{"formula": "Li4SiTe2S2", "sg": "Pnma", "xc": "r2SCAN", "volume of the unit cell [Å³]": 812.2, "number of formula units Z": 4, "volume per atom [Å³]": 22.56}